{"formula": "NdNi2Si2", "sg": "I4/mmm", "case": "(001) surface, ending in Nd over Si", "xc": "r2SCAN", "work function Φ [eV]": 2.6}